Ba2HgMoO6 (Fm-3m); HSE06; volume of the unit cell: 596.8 Å³; number of atoms in the cell: 40
tetragonal AgSmTe₂ (P-42₁m); r²SCAN+rVV10; volume of the conventional unit cell: 243.9 Å³; number of atoms in the cell: 8; volume per atom: 30.49 Å³
trigonal NiPtCo (P3m1); PBEsol; unit cell volume: 36.84 Å³; number of atoms in the cell: 3; volume per atom: 12.28 Å³
NaLi4Cl5 (R-3m); r2SCAN; unit-cell volume (hexagonal axes, 30 atoms): 532.5 Å³
A15 IrNb₃; r²SCAN+D3; unit cell volume: 134.6 Å³; number of atoms in the cell: 8; volume per atom: 16.82 Å³
CuZn (R-3m); MACE-MPA-0 (machine-learned potential); unit cell volume (hexagonal axes): 78.56 Å³; number of atoms in the cell: 6
La2ZrCo (Pnma); r2SCAN; volume of the conventional unit cell (16 atoms): 421.4 Å³
monoclinic Bi₂Sr₆SbP (P2₁/c); r²SCAN+rVV10; unit cell volume (20 atoms): 788.2 Å³
Ca2AuCu4As3 (P-4m2); r2SCAN; unit cell volume (Z = 1): 177.3 Å³; volume per atom: 17.73 Å³
orthorhombic NiLaSi₂ (Cmcm); revTPSS; cell volume V (Z = 4): 281.0 Å³
PbNpF6 (Fm-3m); r²SCAN+U; unit cell volume: 791.0 Å³; number of formula units Z: 4; volume per atom: 24.72 Å³
Pd2AuCu3 (P4/mmm); PET-OMAD-S (machine-learned potential); unit cell volume (Z = 1): 80.10 Å³; volume per atom: 13.35 Å³
FrCo3O6 (C2/m); r²SCAN+U; volume of the unit cell (20 atoms): 296.0 Å³
monoclinic IrY₂Se₅ (Cm); r²SCAN+rVV10; unit cell volume (Z = 20): 4040 Å³
tetragonal BiCa₄K₄As₃ (I4mm); PBEsol; cell volume (Z = 2): 824.6 Å³
tetragonal PbCsSb (P-4m2); r²SCAN+rVV10; unit cell volume (12 atoms): 498.0 Å³
triclinic Gd₂Ge₂O₇ (P1); r2SCAN; cell volume: 859.3 Å³; number of formula units Z: 6; volume per atom: 13.02 Å³
tetragonal ZnMg₄S₄Te (I-4); r2SCAN; unit cell volume: 476.6 Å³; number of atoms in the cell: 20
orthorhombic SnGeO₄ (Cmmm); rVV10; unit-cell volume: 135.2 Å³; number of formula units Z: 2
cubic RhAgRb₂F₆ (Fm-3m); MACE-MPA-0 (machine-learned potential); conventional cell volume (40 atoms): 692.6 Å³; volume per atom: 17.32 Å³
Bi7FeSb24Se48 (Cm); r²SCAN+rVV10; volume of the unit cell: 4526 Å³; number of formula units Z: 2; volume per atom: 28.29 Å³
orthorhombic ZnGeN₂ (Pna2₁); PET-OMat-S (machine-learned potential); cell volume V (16 atoms): 187.9 Å³
CSn4 (I41/amd); PBEsol; unit cell volume (Z = 4): 526.5 Å³
Ga3AlP2As2 (P3m1); GFN1-xTB (tight binding); unit-cell volume: 181.9 Å³; number of formula units Z: 1
cubic WTi₃O (Pm-3m); r2SCAN; unit cell volume: 69.55 Å³; number of atoms in the cell: 5
trigonal Mo₅VN₃ (P3m1); r²SCAN+SOC; unit-cell volume: 105.5 Å³; number of formula units Z: 1
hexagonal AlZr₃C₃ (P6₃/mmc); r2SCAN; volume of the conventional unit cell (Z = 2): 197.5 Å³; volume per atom: 14.11 Å³
monoclinic RuNiAs (P2₁/m); r2SCAN; cell volume (18 atoms): 232.2 Å³; volume per atom: 12.90 Å³
Cs2PdH4 (P42/mnm); PBEsol; volume of the conventional unit cell: 325.1 Å³; number of atoms in the cell: 14; volume per atom: 23.22 Å³
trigonal HfSSe (P3m1); vdW-DF2; unit cell volume: 314.4 Å³; number of atoms in the cell: 12
triclinic C₂₆H₁₈Se₂ (P-1); rVV10 (remark: doubtful: the cell isn't fully relaxed); conventional cell volume: 958.9 Å³; number of atoms in the cell: 92
triclinic Sn₂Ge₅Si (P1); r2SCAN; conventional cell volume: 203.0 Å³; number of formula units Z: 1; volume per atom: 25.38 Å³